DFT results

| crystal | symmetry | functional | result |
|---|---|---|---|
| K3SrNi2F9 | P-3m1, no. 164 | r2SCAN+U | volume 15.3 Å³/atom |
| TiC/β-Ga2O3(-201) interface | - | r2SCAN meta-GGA | interface energy -0.11 J/m² |